Calculated properties

Calculations on Ba2LuAsO6 (Fm-3m) with MACE-MPA-0 (machine-learned potential) yield a longitudinal wave speed c_L in a polycrystal of 5.942 km/s, a v_t (polycrystal) of 3.539 km/s and a Debye temperature Θ_D from the average sound velocity of 486.5 K. With PBEsol, we obtain for Zr4Ta4AgAu3 (I4mm) a longitudinal wave speed c_L in a polycrystal of 4.256 km/s, a v_t (polycrystal) of 2.127 km/s and a Debye temperature Θ_D from the average sound velocity of 267.9 K. Calculations on LiAgCu (Imm2) with PBEsol yield a longitudinal wave speed c_L in a polycrystal of 4.076 km/s, a v_t (polycrystal) of 2.002 km/s and a Debye temperature Θ_D from the average sound velocity of 278.9 K. Calculations on the strontium yttrium iron oxide Sr2YFeO6 (Fm-3m) with MACE-MPA-0 (machine-learned potential) (remark: not the ground state) yield a longitudinal wave speed c_L in a polycrystal of 6.117 km/s, a v_t (polycrystal) of 3.306 km/s and a Debye temperature Θ_D from the average sound velocity of 460.1 K.